Computed values

Task: estimate the r2SCAN+rVV10 shifted to the HSE06 gap result for KCaBiCl6 (P-31c).
Answer: refractive index for 589 nm light polarised normal to the c axis 1.85 and c-axis refractive index at 589 nm 1.82

Task: estimate the r2SCAN+rVV10 shifted to the HSE06 gap result for Rb3Ce2ScS6 (C2/m).
Answer: refractive index at 589 nm normal to the ab plane 2.01, na(589 nm) 2.13 and refractive index n along [010] at λ = 589 nm 2.13